| compound | space group | theory | wavelength at the reflectance minimum [nm] | reflectivity at the dip [%] |
|---|---|---|---|---|
| YIrAs | P6̄2m | r2SCAN meta-GGA | 460 | 40 |
| YAg2Zn2 | C2/m | r2SCAN meta-GGA | 520 | 51 |
| Sr4CrNb3O12 | Im-3m | r²SCAN+U | 710 | 2 |
| ZrRhIr2 | P4/mmm | r2SCAN meta-GGA | 500 | 47 |